| crystal | space group | method | result |
|---|---|---|---|
| Y2NiAl4Ge2 | I4/mmm | r2SCAN meta-GGA | unit-cell volume (18 atoms) 329.2 Å³ |
| Sc4Mg3Ag3 | P4mm | r2SCAN meta-GGA | unit-cell volume 418.8 Å³; number of formula units Z 2 |